Compound & Space group & Case & Method & Remark & Result \\
\hline
cubic Zn4Se3S & P-43m, No. 215 & conduction electrons & r2SCAN with spin–orbit coupling & - & Seebeck coefficient (1e+18 cm⁻³ doping, 300 K) -249 uV/K; Seebeck coefficient (1e+19 cm⁻³ doping, 300 K) -91 uV/K; Seebeck coefficient (1e+20 cm⁻³ doping, 300 K) -24 uV/K \\
rhombohedral CaPdF6 & R-3, No. 148 & p-type carriers & HSE06 with spin–orbit coupling & The holes are so heavy that they may hop rather than move in bands, which the calculation assumes & Seebeck coefficient (1e+18 cm⁻³ doping, 300 K) 838 uV/K; Seebeck coefficient (1e+19 cm⁻³ doping, 300 K) 639 uV/K; Seebeck coefficient (1e+20 cm⁻³ doping, 300 K) 441 uV/K; Seebeck coefficient (1e+21 cm⁻³ doping, 300 K) 241 uV/K \\
Ca3La4O9 & R3 & electrons & HSE06 with spin–orbit coupling & - & Seebeck coefficient (1e+18 cm⁻³ doping, 300 K) -409 uV/K; Seebeck coefficient (1e+19 cm⁻³ doping, 300 K) -218 uV/K; Seebeck coefficient (1e+20 cm⁻³ doping, 300 K) -71 uV/K \\
rhombohedral YScO3 & R-3, No. 148 & p-type carriers & HSE06 with spin–orbit coupling & - & Seebeck coefficient (1e+18 cm⁻³ doping, 300 K) 815 uV/K; Seebeck coefficient (1e+19 cm⁻³ doping, 300 K) 616 uV/K; Seebeck coefficient (1e+20 cm⁻³ doping, 300 K) 418 uV/K; Seebeck coefficient (1e+21 cm⁻³ doping, 300 K) 222 uV/K \\
orthorhombic ZnInON & Pmc21, No. 26 & p-type carriers & r2SCAN with spin–orbit coupling & The undoped crystal's own electrons and holes change the coefficient by 10 μV/K or more up to 10¹⁸ per cm³ at 300 K, up to 10¹⁹ at 600 K and up to 10²⁰ at 900 K, and the second set's often at heavier doping and lower temperature too. Those values, of which some even have their sign reversed, hang on the gap, and on giving electrons and holes the same relaxation time. r2SCAN usually makes a gap too narrow. HSE06 gives these bands a gap of 1.10 eV & Seebeck coefficient (1e+18 cm⁻³ doping, 300 K) 374 uV/K; Seebeck coefficient (1e+19 cm⁻³ doping, 300 K) 416 uV/K; Seebeck coefficient (1e+20 cm⁻³ doping, 300 K) 223 uV/K; Seebeck coefficient (1e+21 cm⁻³ doping, 300 K) 69 uV/K \\
tetragonal MoO3 & P4/nmm, No. 129 & conduction electrons & r2SCAN with spin–orbit coupling & The undoped crystal's own electrons and holes change the coefficient by 10 μV/K or more up to 10¹⁹ per cm³ at 300 K, up to 10²⁰ at 600 K and up to 10²⁰ at 900 K, and the second set's often at heavier doping and lower temperature too. Those values hang on the gap, and on giving electrons and holes the same relaxation time. r2SCAN usually makes a gap too narrow. HSE06 gives these bands a gap of 0.82 eV & Seebeck coefficient (1e+18 cm⁻³ doping, 300 K) -194 uV/K; Seebeck coefficient (1e+19 cm⁻³ doping, 300 K) -214 uV/K; Seebeck coefficient (1e+20 cm⁻³ doping, 300 K) -101 uV/K; Seebeck coefficient (1e+21 cm⁻³ doping, 300 K) -13 uV/K \\
monoclinic Sr2Al2GeO7 & P21, No. 4 & conduction electrons & HSE06 with spin–orbit coupling & - & Seebeck coefficient (1e+18 cm⁻³ doping, 300 K) -386 uV/K; Seebeck coefficient (1e+19 cm⁻³ doping, 300 K) -197 uV/K; Seebeck coefficient (1e+20 cm⁻³ doping, 300 K) -61 uV/K \\
pyrite-type PtSb2 & Pa-3, No. 205 & conduction electrons & r2SCAN with spin–orbit coupling & The undoped crystal's own electrons and holes change the coefficient by 10 μV/K or more up to 10¹⁹ per cm³ at 300 K, up to 10²⁰ at 600 K and up to 10²⁰ at 900 K, and the second set's often at heavier doping and lower temperature too. Those values, of which some even have their sign reversed, hang on the gap, and on giving electrons and holes the same relaxation time. HSE06 gives these bands a gap of 0.11 eV & Seebeck coefficient (1e+18 cm⁻³ doping, 300 K) 40 uV/K; Seebeck coefficient (1e+19 cm⁻³ doping, 300 K) -53 uV/K; Seebeck coefficient (1e+20 cm⁻³ doping, 300 K) -113 uV/K; Seebeck coefficient (1e+21 cm⁻³ doping, 300 K) -41 uV/K \\
monoclinic TlIn3S5 & C2/m, No. 12 & conduction electrons & r2SCAN with spin–orbit coupling & - & Seebeck coefficient (1e+18 cm⁻³ doping, 300 K) -518 uV/K; Seebeck coefficient (1e+19 cm⁻³ doping, 300 K) -324 uV/K; Seebeck coefficient (1e+20 cm⁻³ doping, 300 K) -155 uV/K; Seebeck coefficient (1e+21 cm⁻³ doping, 300 K) -54 uV/K \\
triclinic SrCaAs2O7 & P-1, No. 2 & p-type carriers & r2SCAN with spin–orbit coupling & The holes are so heavy that they may hop rather than move in bands, which the calculation assumes & Seebeck coefficient (1e+18 cm⁻³ doping, 300 K) 768 uV/K; Seebeck coefficient (1e+19 cm⁻³ doping, 300 K) 570 uV/K; Seebeck coefficient (1e+20 cm⁻³ doping, 300 K) 371 uV/K; Seebeck coefficient (1e+21 cm⁻³ doping, 300 K) 167 uV/K \\
hexagonal DyPdSb & P63mc, No. 186 & p-type carriers & HSE06 & - & Seebeck coefficient (1e+18 cm⁻³ doping, 300 K) -13 uV/K; Seebeck coefficient (1e+19 cm⁻³ doping, 300 K) -11 uV/K; Seebeck coefficient (1e+20 cm⁻³ doping, 300 K) 15 uV/K \\
orthorhombic YZnInSe3 & Cmcm, No. 63 & conduction electrons & r2SCAN with spin–orbit coupling & - & Seebeck coefficient (1e+18 cm⁻³ doping, 300 K) -637 uV/K; Seebeck coefficient (1e+19 cm⁻³ doping, 300 K) -440 uV/K; Seebeck coefficient (1e+20 cm⁻³ doping, 300 K) -250 uV/K; Seebeck coefficient (1e+21 cm⁻³ doping, 300 K) -94 uV/K \\